Calculated properties

r²SCAN predicts that BaIr₂P₂ (P3₂21, no. 154) has a nearest neighbours (Ir–P) of 2.31 Å and a nearest neighbours (Ba–P) of 3.14 Å. HSE06 + SOC gives electrons in strontium fluoroberyllate (P2₁/c, no. 14) a Seebeck coefficient at 600 K (doping 1e+18 per cm³) of -504 μV/K, a Seebeck coefficient at 600 K (doping 1e+19 per cm³) of -308 μV/K and a Seebeck coefficient at 600 K (doping 1e+20 per cm³) of -131 μV/K. r²SCAN gives HfFeRuSn (F-43m, no. 216) (at 600 K) a frequency below which heat is carried in 100 nm grains (50%) of 103 cm-1 and a frequency below which heat is carried in 100 nm grains (90%) of 172 cm-1. r²SCAN gives ZnAlAsS (R3m, no. 160) a formation energy of -0.8 eV per atom. r2SCAN+rVV10 predicts that Pm-3m TmTl(110) on I4/mmm Bi2O2Se(101) (remark: this method failed a lab check: work of separation) has a work of separation of 1.90 J/m². r²SCAN gives Sr(BH4)2 (Pbcn) an electron Frohlich coupling of 5.05, an electron polaron binding of 188 meV, an electron polaron mass of 4.2 m_e, a hole Frohlich coupling of 5.86 and a mean longitudinal polar phonon of 35 meV. GGA-PBEsol predicts that BaPt₂B₂ (I4/mmm, no. 139) has a volume of 17 Å³ per atom. r²SCAN gives gadolinium vanadate (I4₁/a, no. 88) (at 300 K) a lattice thermal conductivity within one 100 nm grain (a) of 4.7 W/(m K), a lattice thermal conductivity within one 100 nm grain (b) of 4.7 W/(m K) and a lattice thermal conductivity within one 100 nm grain (c) of 3.7 W/(m K). r2SCAN + SOC predicts that holes in Sr₄Ti₃O₁₀ (I4/mmm, no. 139) has a Seebeck coefficient at 900 K (doping 1e+18 per cm³) of 838 μV/K, a Seebeck coefficient at 900 K (doping 1e+19 per cm³) of 640 μV/K, a Seebeck coefficient at 900 K (doping 1e+20 per cm³) of 442 μV/K and a Seebeck coefficient at 900 K (doping 1e+21 per cm³) of 245 μV/K. r²SCAN predicts that Y₂ScInC (P4/mmm, no. 123) has an interband ε2 (3 eV) of 14 and an interband ε2 (5 eV) of 7.2. GGA-PBEsol gives CuAlSiSe₄ (I-4, no. 82) a lowest optical phonon at the zone centre (negative if imaginary) of 71.73 cm⁻¹, a mean electronic relative permittivity of 7.842, a mean lattice thermal conductivity at 300 K of 6.200 W/(m K), a lattice thermal conductivity across the c axis at 300 K of 5.434 W/(m K), a lattice thermal conductivity along the c axis at 300 K of 7.732 W/(m K) and a mean lattice thermal conductivity at 300 K with a single isotope of each element of 6.325 W/(m K). r2SCAN+rVV10 shifted to the HSE06 gap gives Tl₂NdTbS₄ (P2/m, no. 10) a refractive index at long wavelengths of 2.58, an electronic permittivity of 6.68, a refractive index at 589 nm of 2.77, a birefringence at long wavelengths of 0.050, a birefringence at 589 nm of 0.065 and an onset of direct absorption at 1 per μm of 3.04 eV.